Computed values

r2SCAN predicts that LaAl6 (P4/nbm) has a D(EF) of 0.17 per eV per atom. r²SCAN+rVV10 predicts that AgC2S2O6F6 (P-1) has a C24 of 1.9 GPa, a C25 of -0.5 GPa, a C26 of 0.1 GPa, a C34 of -1.7 GPa, a C35 of 2.2 GPa and a C36 of 0.1 GPa. LDA gives anti-CdI2-type Ta2C (-1.5% biaxial strain in the (10-10) plane) a density of electronic states g(E) within roughly 0.2 eV on either side of the Fermi level of 0.254 states/eV per atom. HSE06 predicts that MgSc2GeO6 (P-3m1, no. 164) (+0.8% biaxial strain in the (0001) plane) has a calculated Eg^dir of 0.745 eV.